DFT results

r2SCAN gives ordered Ba0.2Sr0.2Ca0.6 [Cmcm, orthorhombic] a V_zz at the Ba nucleus of 1.26 ×10²¹ V/m², a quadrupole asymmetry parameter for barium of 0.61, a modulus of the barium nuclear quadrupole coupling e²Qq/h of 7.20 MHz, a maximum barium nuclear quadrupole resonance (NQR) frequency of 3.82 MHz, a V_zz at the Sr nucleus of 2.25 ×10²¹ V/m² and a quadrupole asymmetry parameter for strontium of 0.31.
r²SCAN+U predicts that Li3Fe2(PO4)3 (lithium iron(III) phosphate) [R-3, rhombohedral] has an energy above the ground-state hull of 6 meV atom⁻¹ and a density of 3.07 g/cc.
r2SCAN predicts that Pa3Pu2O9 [I-4m2, tetragonal] has a net magnetization of 0.75 T and a spin polarization P at the Fermi energy of 96 %.
PBEsol gives TaAlPt4 [F-43m, cubic] a lowest zone-center optical phonon frequency (negative if imaginary) of -109.0 cm^-1.
PBEsol predicts that CuRhPt4Al6 [I4/mmm] has a lowest zone-center optical phonon frequency (negative if imaginary) of 41.57 cm^-1.
r2SCAN predicts that RbKVSeO5F [P21/c, monoclinic] has a bulk modulus K of 14 GPa.
r2SCAN gives LiCe2Ag3S6 [C2/m, monoclinic] a conduction-band effective mass of 42.00 m_0.
r2SCAN predicts that DyMn2Si2 [I4/mmm, tetragonal] has an ε_2 at 0.5 eV excluding the intraband (Drude) term of 27, an ε_2 at 0.75 eV excluding the intraband (Drude) term of 32, an ε_2 at 1 eV excluding the intraband (Drude) term of 29, an ε_2 at 1.25 eV excluding the intraband (Drude) term of 23, an ε_2 at 1.5 eV excluding the intraband (Drude) term of 22 and an ε_2 at 2 eV excluding the intraband (Drude) term of 17.